First-principles data

* alpha-quartz-type gallium arsenate: MS2 heat of formation -1.59 eV atom⁻¹; vs experiment: formation enthalpy -240.6 kcal/mol (298 K)
* CaAg₅Si (space group P4/mmm): r2SCAN heat of formation 0.05 eV atom⁻¹
* CaY₂AgAu₂In₃ (space group Amm2): r2SCAN heat of formation -0.73 eV atom⁻¹
* C₁₂H₁₆S₂ (space group Pc): r2SCAN+rVV10 heat of formation 0.04 eV atom⁻¹
* Ag₈BiCd₁₆Ga₇S₃₂ (space group Cm): r2SCANh heat of formation -0.72 eV atom⁻¹
* ordered Ba₀.₅Sr₀.₅AuSi (space group P-6m2), (4,4) superlattice: SevenNet-l3i5 (machine-learned potential) heat of formation -0.62 eV atom⁻¹
* Sr₂Ga₃ (space group Cmcm): PBEsol heat of formation -0.48 eV atom⁻¹
* PdIn3Sn (space group C2/m): r2SCAN heat of formation -0.19 eV atom⁻¹
* Rb4Ca3H10 (space group I4/mmm): r2SCAN heat of formation -0.47 eV atom⁻¹
* Sr₂OTe (space group P4/nmm): r2SCAN heat of formation -2.51 eV atom⁻¹
* BeHg5Se4Te2 (space group P3m1): r2SCAN+SOC heat of formation -0.24 eV atom⁻¹
* PbAsO2F (space group Cmcm): r2SCAN heat of formation -1.56 eV atom⁻¹
* MgPd₃ (space group Pmmn): LAK (remark: doubtful: it includes the strain energy of another functional's geometry) heat of formation -0.38 eV atom⁻¹
* Ba2CuUO6 (space group I4/m): r2SCAN heat of formation -2.83 eV atom⁻¹
* CaCoAgSi₂ (space group I-4m2): LDA (remark: doubtful: it includes the strain energy of another functional's geometry) heat of formation -0.38 eV atom⁻¹
* hexagonal triuranium octoxide: BEEF-vdW (remark: doubtful: it includes the strain energy of another functional's geometry) heat of formation -3.26 eV atom⁻¹; vs experiment: U3O8 (Amm2): formation enthalpy -854.4 kcal/mol (298 K, combustion calorimetry)
* Fr₂PdSe₂ (space group Immm): r2SCAN+rVV10 heat of formation -1.01 eV atom⁻¹
* Cs2TaF7 (space group C2/c): r2SCAN heat of formation -3.45 eV atom⁻¹
* magnesium tetrafluoroborate (Mg(BF₄)₂) (space group C2/m): r2SCAN+rVV10 heat of formation -3.32 eV atom⁻¹
* ordered ZnSe₀.₆₂₅S₀.₁₂₅Te₀.₂₅ (space group F222): PET-MAD-S 1.6 (machine-learned potential) heat of formation -0.46 eV atom⁻¹
* BaAuScS₃ (space group P2₁/m): r2SCAN heat of formation -1.71 eV atom⁻¹
* potassium peroxide (K₂O₂) (space group Cmce): BEEF-vdW heat of formation -1.10 eV atom⁻¹; vs experiment: formation enthalpy -494.1 kJ/mol (298.15 K)
* CsKPdSi₂ (space group P-6m2): MACE-MPA-0 (machine-learned potential) heat of formation 0.08 eV atom⁻¹
* bismuth (Bi) (space group I4₁/amd), nonmagnetic calculation: r2SCAN+rVV10 heat of formation 0.07 eV atom⁻¹